Ga$_{4}$AlAs$_{3}$N$_{2}$ in C2, at 8 GPa / PBEsol / lowest q = 0 optical phonon frequency ν$_{opt}$ (minus sign if imaginary) 98.34 1/cm
CsNa$_{2}$F$_{3}$ in Immm / SevenNet-l3i5 (machine-learned potential) / lowest q = 0 optical phonon frequency ν$_{opt}$ (minus sign if imaginary) 61.43 1/cm
Mo2NiGa in F-43m / LDA / lowest q = 0 optical phonon frequency ν$_{opt}$ (minus sign if imaginary) 142.4 1/cm
CO$_{2}$ in P4$_{2}$/mnm, at 1 GPa / rVV10 / lowest q = 0 optical phonon frequency ν$_{opt}$ (minus sign if imaginary) 120.2 1/cm
Mg5ZrPd3Zn3 in Imm2 / PBEsol / lowest q = 0 optical phonon frequency ν$_{opt}$ (minus sign if imaginary) 22.85 1/cm
ZrPt2Ag in I4/mmm / HSE06 / lowest q = 0 optical phonon frequency ν$_{opt}$ (minus sign if imaginary) 118.6 1/cm
AgCuAsO$_{4}$ in I$\bar{4}$, applied [100]–[001] shear of +1.5% / HSE06 (remark: doubtful: it relaxed to a cell whose proportions differ from the given one's by over 8%) / lowest q = 0 optical phonon frequency ν$_{opt}$ (minus sign if imaginary) 65.61 1/cm
BiVO$_{4}$ in I4$_{1}$/a, lattice parameters set to YVO$_{4}$ values / PBEsol / lowest q = 0 optical phonon frequency ν$_{opt}$ (minus sign if imaginary) 95.62 1/cm
La2Pt2Zn in Immm / r2SCAN / lowest q = 0 optical phonon frequency ν$_{opt}$ (minus sign if imaginary) 71.47 1/cm
NiAs-type BaO in P63/mmc, -2% biaxial strain in the (11-20) plane / PBEsol / lowest q = 0 optical phonon frequency ν$_{opt}$ (minus sign if imaginary) 85.43 1/cm
InGa3AlAs5 in R3m / PBEsol / lowest q = 0 optical phonon frequency ν$_{opt}$ (minus sign if imaginary) 37.69 1/cm / isotropic average of the lattice thermal conductivity tensor at 300 K 16.78 W m⁻¹ K⁻¹ / basal-plane (⊥ c) lattice thermal conductivity at T = 300 K 19.72 W m⁻¹ K⁻¹ / c-axis lattice thermal conductivity at 300 K 10.90 W m⁻¹ K⁻¹ / Tr(κ$_{L}$)/3 at 300 K with zero isotopic mass variance 16.93 W m⁻¹ K⁻¹
B$_{3}$PAsSb in Imm2, at 3 GPa / r2SCAN / lowest q = 0 optical phonon frequency ν$_{opt}$ (minus sign if imaginary) 144.8 1/cm / isotropic average of the lattice thermal conductivity tensor at 300 K 208.6 W m⁻¹ K⁻¹ / Tr(κ$_{L}$)/3 at 300 K with zero isotopic mass variance 257.6 W m⁻¹ K⁻¹
La$_{3}$Cu$_{2}$Sn$_{4}$ in C2/m / PBEsol / lowest q = 0 optical phonon frequency ν$_{opt}$ (minus sign if imaginary) 26.42 1/cm
Ta$_{2}$AlCo$_{5}$ in C222, +2.4% [100] uniaxial strain, lateral dimensions fixed / r2SCAN / lowest q = 0 optical phonon frequency ν$_{opt}$ (minus sign if imaginary) 90.96 1/cm
ordered Ga$_{0.75}$Al$_{1.25}$AsBi in R3m / PET-OMAD-S (machine-learned potential) (remark: metallic, and in good metals electrons carry most of the heat; the lattice part leaves out scattering by electrons, so may be too high) / lowest q = 0 optical phonon frequency ν$_{opt}$ (minus sign if imaginary) 20.03 1/cm / isotropic average of the lattice thermal conductivity tensor at 300 K 4.482 W m⁻¹ K⁻¹ / basal-plane (⊥ c) lattice thermal conductivity at T = 300 K 5.356 W m⁻¹ K⁻¹ / c-axis lattice thermal conductivity at 300 K 2.736 W m⁻¹ K⁻¹ / Tr(κ$_{L}$)/3 at 300 K with zero isotopic mass variance 4.499 W m⁻¹ K⁻¹
V$_{5}$Mo in P$\bar{3}$m1, biaxially strained by +2.4% in the (0001) plane, cell otherwise fixed / HSE06 / lowest q = 0 optical phonon frequency ν$_{opt}$ (minus sign if imaginary) 122.5 1/cm